When CaLa3Ir in P21 is calculated with r²SCAN, the energy above hull is 40 meV/atom, the cohesive energy is 4.59 eV/atom, the states at Fermi level is 0.90 per eV per atom, the unenhanced Sommerfeld coefficient is 10.55 mJ/(mol K²), the density is 6.18 g/cm³ and the formation energy with spin-orbit coupling is -0.378 eV/atom.